{"compound": "(011)-oriented Sc₆Ag₅ surface", "space_group": "Immm", "method": "r2SCAN", "surface energy γ [J m-2]": 1.25}
{"compound": "CuAsO4", "space_group": "C2/m", "system": "at 600 K", "method": "r²SCAN+rVV10", "κ_lat [W/(m K)]": 20, "monoisotopic lattice thermal conductivity [W/(m K)]": 20, "κ_lat (grain size 100 nm) [W/(m K)]": 14, "phonon thermal diffusivity [mm²/s]": 5.5, "isochoric heat capacity Cv [MJ/(m³ K)]": 3.56, "heat-capacity-weighted phonon–phonon linewidth in per cent of frequency": 2.0}
{"compound": "BAlPSb", "space_group": "R3m", "method": "r2SCAN", "softest optical mode frequency at q = 0 (negative if unstable) [cm^-1]": 104.5, "Tr(κL)/3 at 300 K [W/(m K)]": 83.23, "κL perpendicular to c at 300 K [W/(m K)]": 94.18, "lattice thermal conductivity in the c direction at 300 K [W/(m K)]": 61.34, "κl,avg (300 K, no isotope scattering) [W/(m K)]": 86.95}
{"compound": "Sr₃Ga₈", "space_group": "Immm", "method": "r2SCAN", "remark": "metallic, and in good metals electrons carry most of the heat", "bulk-to-shear modulus ratio": 1.40, "longitudinal wave velocity [km/s]": 4.34, "transverse sound velocity [km/s]": 2.63, "mean sound speed [km/s]": 2.91, "TD [K]": 303, "theoretical minimum κL [W/(m K)]": 0.65}
{"compound": "Cd₃BeTe₄", "space_group": "P4̄3m", "method": "r²SCAN+rVV10 and r²SCAN", "effective e33 along the optimum direction [C/m²]": 0.06, "largest longitudinal piezoelectric modulus d [pC/N]": 1.3, "highest shear-mode piezoelectric charge coefficient [pC/N]": 2.3, "magnitude of dh [pC/N]": 0.0, "largest longitudinal piezoelectric voltage constant [mV m/N]": 14.8, "maximum thickness-mode electromechanical coupling coefficient k_t² [%]": 0.1}
{"compound": "Sc₂NpPuO₈", "space_group": "Cmmm", "method": "HSE06", "computed smallest direct gap [eV]": 2.74}
{"compound": "Ba₃CrO₆", "space_group": "Cmc2₁", "method": "r2SCAN", "refractive index for light polarized along the a axis": 1.968, "index of refraction for b-polarized light": 1.892, "refractive index for polarisation parallel to the c-axis": 2.125}
{"compound": "YNi9Si3", "space_group": "C2/m", "method": "r2SCAN", "elastic modulus c44 [GPa]": 105, "elastic modulus c55 [GPa]": 64.2, "elastic modulus c66 [GPa]": 71.6, "elastic modulus c15 [GPa]": -6.0, "elastic modulus c25 [GPa]": -19.2, "elastic modulus c35 [GPa]": 9.0}
{"compound": "Sr₂NiZn₃Ge₄", "space_group": "P4̄m2", "method": "r2SCAN", "average Bader charge of Sr [e]": 1.38, "average Bader charge of Ni [e]": -0.27, "average Bader charge of Zn [e]": 0.01, "average Bader charge of Ge [e]": -0.63}
{"compound": "(NH₃OH)₂SiF₆·2H₂O", "space_group": "C2/c", "method": "r²SCAN+rVV10", "conduction-band density-of-states effective mass [m_0]": 1.4, "conduction band effective density of states Nc at 300 K [per cm³]": 4e+19, "energy distance from the lowest conduction band to the next [eV]": 0.32, "mh* [m_0]": 17, "density-of-states mass md* for holes [m_0]": 20, "Nv at 300 K [per cm³]": 2.2e+21}
{"compound": "TaWVC₃", "space_group": "R3", "method": "LDA", "formation energy [eV per atom]": -0.18}
{"compound": "(010)-oriented VCr₂C surface", "space_group": "Cmcm", "system": "no spin", "method": "r2SCAN", "surface energy γ [J m-2]": 2.96}